Computed values

Within r2SCAN+U, K3CrBrF6 in Pbam is found to have a magnetization M of 0.18 μB per atom. InAlMoO6 in P42nm was studied in DFT (r2SCAN), where its average vibrational frequency of the indium atoms equals 171 cm⁻¹, its average vibrational frequency of the aluminum atoms equals 382 cm⁻¹, its average vibrational frequency of the molybdenum atoms equals 271 cm⁻¹ and its average vibrational frequency of the oxygen atoms equals 467 cm⁻¹. Within hybrid DFT (HSE06), K2ScGaF6 in Fm-3m is found to have a calculated minimum direct band gap of 5.09 eV and a calculated E_gap with SO coupling of 5.09 eV. Ni5Sn in Cmmm was studied in SevenNet-l3i5 (machine-learned potential), where its heat of formation equals -0.12 eV atom⁻¹. Y2Ni4RhSi3 in P-4m2 was studied in DFT (r2SCAN), where its unscreened free-carrier plasma energy ħω_p equals 4.32 eV, its minimum Drude plasma frequency over polarization directions equals 2.66 eV, its lowest plasmon energy equals 16.53 eV, its −ε′/ε″ (633 nm) equals 0.21, its solar absorptance α_s (opaque) equals 39 % and its T_lum (film thickness 10 nm) equals 29 %. Ge3Si13 in P1 was studied in DFT (r2SCAN), where its optical dielectric constant equals 12.2, its ionic permittivity equals 0.01, its refractive index (RI) equals 3.49, its birefringence δ equals 0.003, its normal-incidence reflectance below the band gap equals 0.308 and its electronic contribution to the polarizability equals 62.0 Å³ per formula unit. Yttrium-site zirconium in Y2TeSe2 in Immm was studied in r2SCAN+rVV10 with HSE06 band edges (remark: further charges may be stable), where its (+1/0) level relative to the valence band maximum equals 1.69 eV and its (+1/0) level's depth below the conduction band minimum equals 0.44 eV. LaYAl2 in Amm2 was studied in DFT (r2SCAN), where its wavelength of the dip in reflectivity equals 580 nm and its reflectivity at the dip wavelength equals 48 %. Within r2SCAN shifted to the HSE06 gap, Rb2Nb3O5Cl7 in C2/c is found to have a zero-frequency electronic refractive index of 1.94, an optical dielectric constant of 3.77, a n at 589 nm of 2.02, a long-wavelength birefringence of 0.063, a birefringence at a wavelength of 589 nm of 0.086 and an Abbe number V_d of 16. ZrNb(PO4)3 in R3c was studied in hybrid DFT (HSE06), where its volume equals 14.8 Å³/atom. the Pd5Au (100) surface in C2/m (4.5 Å slab) was studied in HSE12, where its WF equals 5.22 eV. GdZr3N4 in Pm-3m was studied in DFT (r2SCAN), where its volume equals 12.8 Å³/atom. Hf5FeCo4 in P4/mmm was studied in DFT (r2SCAN), where its main component V_zz of the EFG tensor at Fe equals 0.78 ×10²¹ V/m² and its asymmetry parameter η of the Fe EFG tensor equals 0.00. Within DFT (r2SCAN), Nd4MgRu in F-43m is found to have an electron count per formula unit in the interstitial region of 0.03. Within r2SCAN+rVV10, C10H13ClN2O3S in P21 is found to have a hole effective mass m_h* at 3° from the (001) normal of 2.4 m_e, a m_h at 3° to [100] of 6.8 m_e and a hole effective mass along b of 39 m_e. Within HSE06+SOC, holes in Mg3BiN in Pm-3m is found to have a Seebeck coefficient at 600 K and a carrier concentration of 1e+18 cm⁻³ of 477 μV/K, a Seebeck coefficient at 600 K and a carrier concentration of 1e+19 cm⁻³ of 283 μV/K and a Seebeck coefficient at 600 K and a carrier concentration of 1e+20 cm⁻³ of 118 μV/K. Within DFT (r2SCAN), LaAgGa in P-6m2 is found to have an unscreened free-carrier plasma energy ħω_p of 2.64 eV, a minimum Drude plasma frequency over polarization directions of 2.48 eV, a lowest plasmon energy of 12.08 eV, a −ε′/ε″ (633 nm) of 0.20, a solar absorptance α_s (opaque) of 43 % and a T_lum (film thickness 10 nm) of 25 %. Hf6CoGa2 in P-62m was studied in DFT (r2SCAN), where its elastic stiffness constant C11 equals 211 GPa, its elastic stiffness constant C12 equals 89.6 GPa, its elastic stiffness constant C13 equals 86.1 GPa, its elastic stiffness constant C33 equals 200 GPa and its elastic stiffness constant C44 equals 80.5 GPa. MgTa4O11 in C2 was studied in hybrid DFT (HSE06), where its calculated minimum direct band gap equals 4.15 eV and its calculated E_gap with SO coupling equals 4.13 eV. Within r2SCAN+SOC, holes in Sr3Sn2O7 in I4/mmm is found to have a maximum S²σ/τ at 300 K of 8.6 ×10¹⁰ W/(m K² s), a maximum S²σ/τ at 600 K of 22 ×10¹⁰ W/(m K² s) and a maximum S²σ/τ at 900 K of 31 ×10¹⁰ W/(m K² s). Within DFT (r2SCAN), Cu2MnSiSe4 in Pmn21 is found to have a conduction-band effective mass of 0.71 m_e. Within r2SCAN+SOC, holes in Sc2(CO3)3 in I213 (remark: The holes are so heavy that they may hop rather than move in bands, which the calculation assumes) is found to have a maximum S²σ/τ at 300 K of 6.1 ×10¹⁰ W/(m K² s), a maximum S²σ/τ at 600 K of 5.2 ×10¹⁰ W/(m K² s) and a maximum S²σ/τ at 900 K of 4.6 ×10¹⁰ W/(m K² s). Ba6Pt2NBr3 in C2/m was studied in r2SCAN+rVV10, where its unscreened free-carrier plasma energy ħω_p equals 1.07 eV, its minimum Drude plasma frequency over polarization directions equals 0.96 eV, its lowest plasmon energy equals 0.99 eV, its transparency bandwidth above the plasmon resonance equals 0.00 eV, its solar absorptance α_s (opaque) equals 77 % and its T_lum (film thickness 10 nm) equals 75 %. Within DFT (r2SCAN), Ba3PdAg in Cmcm is found to have an elastic stiffness constant C11 of 33.6 GPa, an elastic stiffness constant C12 of 16.9 GPa, an elastic stiffness constant C13 of 11.9 GPa, an elastic stiffness constant C22 of 26.4 GPa, an elastic stiffness constant C23 of 12.7 GPa and an elastic stiffness constant C33 of 34.6 GPa. NbPtSe3Te in P3m1 was studied in optB88-vdW, where its calculated band gap equals 0.00 eV. Within hybrid DFT (HSE06), the N 1s core level of KPO2NH in R-3 is found to have a binding energy relative to the valence band maximum of 395.52 eV. amorphous LaHfBiOx (La:Hf:Bi = 50:40:10) was studied in r2SCAN+rVV10 (remark: a learned potential made the glass), where its harmonic heat capacity at 100 K equals 0.142 J/g·K, its harmonic heat capacity at 150 K equals 0.200 J/g·K, its harmonic heat capacity at 200 K equals 0.242 J/g·K, its harmonic heat capacity at 250 K equals 0.271 J/g·K, its harmonic heat capacity at 300 K equals 0.291 J/g·K and its harmonic heat capacity at 400 K equals 0.316 J/g·K. Within r2SCAN+D3(BJ), SnPtS2Te2 in P2/m (-2.4% uniaxial strain parallel to [100]) is found to have a lowest Γ-point phonon frequency excluding acoustic modes (imaginary reported as negative) of 81.39 cm⁻¹. NiIrO4 in Cmmm was studied in r2SCAN+U, where its elastic shear modulus equals 86.9 GPa, its Young's modulus E equals 226 GPa, its Poisson's ratio ν equals 0.30, its ρ equals 8.41 g/cm³, its bulk modulus equals 186 GPa and its universal anisotropy index A^U equals 2.2. Sulfur-site chlorine in tungstenite (tungsten disulfide) in P63/mmc was studied in r2SCAN+rVV10 with HSE06 band edges, where its (+1/0) level relative to the valence band maximum equals 1.12 eV, its (+1/0) level's depth below the conduction band minimum equals 0.46 eV, its (0/-1) level relative to the valence band maximum equals 1.52 eV and its (0/-1) level's depth below the conduction band minimum equals 0.06 eV. Ruddlesden–Popper Sr3Ti2O7 in I4/mmm (no spin) was studied in DFT (r2SCAN), where its ρ equals 5.04 g/cm³ and its cohesive energy equals 6.28 eV atom⁻¹. Ti5Au4 in C2/m was studied in DFT (r2SCAN), where its bulk modulus K equals 145 GPa.